1. Ca2EuSbN (space group P4/mmm): r2SCAN cell volume 118.6 Å³, number of atoms in the cell 5
2. Ga2SiTe (space group I-42d, no. 122): r2SCAN cell volume (16 atoms) 412.8 Å³
3. UPdAs2 (space group P4/nmm, no. 129): r2SCAN cell volume 155.0 Å³, number of formula units Z 2
4. C11H11BrO2S (space group P-1, no. 2): r²SCAN+rVV10 cell volume 546.0 Å³, number of atoms in the cell 52, volume per atom 10.50 Å³
5. Ce2ZrSe6 (space group P-3m1, no. 164): PBEsol cell volume 223.5 Å³, number of formula units Z 1
6. stannite Ag2ZnSiSe4 (space group I-42m, no. 121): r2SCAN cell volume 386.2 Å³, number of formula units Z 2
7. InSb: HSE06+D3 cell volume (Z = 4) 267.8 Å³, volume per atom 33.48 Å³
8. cubic perovskite CsPbF3: SevenNet-l3i5 (machine-learned potential) cell volume 117.6 Å³, number of atoms in the cell 5, volume per atom 23.53 Å³